Calculated properties

Q: What does hybrid DFT (HSE06) give for Ag2GeSn (P4/mmm)?
A: The calculated band gap Eg is 0.00 eV.

Task: estimate the hybrid DFT (HSE06) result for La6Sb3Se2S (#12) (uniaxial [010] strain of -3%).
Answer: calculated band gap Eg 0.00 eV

Task: estimate the DFT (PBEsol) result for the (10-10) surface of Ti3MoRh2 (P-3m1) (7.5 Å film).
Answer: calculated band gap Eg 0.00 eV

Task: estimate the hybrid DFT (HSE06) result for CaMgTaN3 (#11).
Answer: calculated band gap Eg 1.89 eV

Q: What does r²SCAN+rVV10 give for Cs3CeSc2S6 (#12)?
A: The calculated band gap Eg is 0.29 eV.

Task: estimate the hybrid DFT (HSE06) result for Ta5Mn4Ni (#123) (under biaxial strain of +1% in the (001) plane).
Answer: calculated band gap Eg 0.00 eV

Task: estimate the hybrid DFT (HSE06) result for CsTi3Si2O(PO4)6 (#15).
Answer: calculated band gap Eg 1.49 eV

Task: estimate the hybrid DFT (HSE06) result for C17H15N5O2 (#1).
Answer: calculated band gap Eg 2.83 eV

Task: estimate the GW (G₀W₀@r²SCAN) result for LiZnBO3 (#2).
Answer: calculated band gap Eg 6.72 eV

Task: estimate the hybrid DFT (HSE06) result for Cs2Cd3Cl8 (#12).
Answer: calculated band gap Eg 5.03 eV

Q: What does hybrid DFT (HSE06) give for Rb2NdErTe4 (#10) (remark: 4f levels left out)?
A: The calculated band gap Eg is 1.89 eV.

Q: What does r²SCANh give for K4Cd4As2BiSb (#107) (fixed K4Mg4As2BiSb cell)?
A: The calculated band gap Eg is 0.85 eV.

Task: estimate the hybrid DFT (HSE06) result for HfCr4Al (#216).
Answer: calculated band gap Eg 0.00 eV

Q: What does r²SCAN0+SOC give for AgInAt4 (#82) (under biaxial strain of +1.6% in the (001) plane, other dimensions fixed)?
A: The calculated band gap Eg is 2.16 eV.

Q: What does DFT (r2SCAN) give for orthorhombic Al2W3O12?
A: The calculated band gap Eg is 5.02 eV.

Task: estimate the r²SCAN+U result for CaVF6 (#2).
Answer: calculated band gap Eg 1.40 eV

Task: estimate the HSE03 result for Ag3CuSe2 (#155) (under biaxial strain of -1% in the (11-20) plane).
Answer: calculated band gap Eg 0.33 eV

Q: What does GW (G₀W₀@r²SCAN) give for Na10CaIn8TiS20 (P2/m) (start: r²SCAN)?
A: The calculated band gap Eg is 2.05 eV.

Task: estimate the r²SCAN+U result for CuMg2IrO6 (#14).
Answer: calculated band gap Eg 0.19 eV

Task: estimate the hybrid DFT (HSE06) result for Ga2AlN2P (#44) (under biaxial strain of +1.6% in the (001) plane).
Answer: calculated band gap Eg 1.21 eV

Q: What does DFT (r2SCAN) give for MgIrSn (#62)?
A: The calculated band gap Eg is 0.00 eV.

Task: estimate the hybrid DFT (HSE06) result for BaBi2Al2O7 (#155) (under biaxial strain of -0.75% in the (0001) plane).
Answer: calculated band gap Eg 4.62 eV

Q: What does LDA+SOC give for Ni3Au2Zn3 (#115) (uniaxial [001] strain of +0.75%)?
A: The calculated band gap Eg is 0.00 eV.

Task: estimate the HSE06+D3 result for LaH2Br (#166) (sheared by +1.5% between the [11-20] and [0001] axes).
Answer: calculated band gap Eg 3.19 eV

Q: What does DFT (r2SCAN) give for Ag6Zn (#166)?
A: The calculated band gap Eg is 0.00 eV.

Task: estimate the PBEsol+SOC result for ScInN2 (R3m) (+1.5% uniaxial strain along [0001]).
Answer: calculated band gap Eg 1.16 eV

Q: What does hybrid DFT (HSE06) give for BeZnSn2As4 (#82)?
A: The calculated band gap Eg is 1.16 eV.

Q: What does r²SCAN+D3(BJ)-ATM give for Hf3ZnO (Cmcm)?
A: The calculated band gap Eg is 0.00 eV.

Q: What does hybrid DFT (HSE06) give for Ag3Pb2Cl7 (#8)?
A: The calculated band gap Eg is 3.68 eV.

Measurements on CsCdInTe3 (C2/c) find a band gap of 1.78 eV (direct).
Q: What does B3LYP give for CsCdInTe3 (#15)?
A: The calculated band gap Eg is 2.14 eV.

Task: estimate the DFT (r2SCAN) result for MnIr6AlB (F-43m).
Answer: calculated band gap Eg 0.00 eV

Task: estimate the hybrid DFT (HSE06) result for Ca2CdSbP (#36).
Answer: calculated band gap Eg 1.00 eV